First-principles data

Pt$_{2}$CdCu (P4mm, #99); r2SCAN-L; unit cell volume (4 atoms): 62.75 Å³
MnNi2Zn (I4/mmm); PBEsol; unit cell volume (Z = 2): 91.54 Å³
Ti$_{2}$SiN (R$\bar{3}$m, #166); PBE; unit cell volume (hexagonal axes, Z = 3): 151.7 Å³
Ba$_{2}$AlAu (P3m1, #156); PBEsol; unit cell volume (4 atoms): 155.7 Å³; volume per atom: 38.92 Å³
GeSi5 (P-3m1); GFN1-xTB (tight binding); unit cell volume (12 atoms): 267.5 Å³; volume per atom: 22.29 Å³
Ag$_{2}$BiInTe$_{4}$ (I$\bar{4}$2m, #121); r2SCAN+rVV10; unit cell volume: 567.4 Å³; number of atoms in the cell: 16
SnP$_{2}$S$_{6}$ (R3, #146); r2SCAN+rVV10; unit cell volume (hexagonal axes): 610.7 Å³; number of formula units Z: 3
C14 YOs$_{2}$ (P6$_{3}$/mmc, #194); r2SCAN+rVV10; unit cell volume (Z = 4): 212.6 Å³; volume per atom: 17.72 Å³
GeO$_{2}$ (Pnnm, #58); r2SCAN+rVV10; unit cell volume: 183.8 Å³; number of formula units Z: 6
In$_{3}$GaPAs$_{3}$ (Cm, #8); PBEsol; unit cell volume: 418.0 Å³; number of formula units Z: 2
CaCu$_{2}$SiAs (I4mm, #107); r2SCAN+rVV10; unit cell volume (10 atoms): 165.9 Å³
Cs2ScAgBr6 (Fm-3m); r2SCAN; unit cell volume: 1338 Å³; number of atoms in the cell: 40
beta-HgS (F-43m); HSE06+D3; unit cell volume: 199.4 Å³; number of atoms in the cell: 8
HfRuTaO$_{7}$ (P2/c, #13); r2SCAN+rVV10; unit cell volume (40 atoms): 463.6 Å³
NbMo$_{3}$S$_{8}$ (P$\bar{6}$m2, #187); GFN1-xTB (tight binding) (remark: doubtful: it relaxed to a cell whose proportions differ from the given one's by over 8%); unit cell volume: 208.6 Å³; number of atoms in the cell: 12; volume per atom: 17.38 Å³
Mn$_{3}$AsCl$_{2}$Br (Pm, #6); PBEsol; unit cell volume: 190.8 Å³; number of atoms in the cell: 7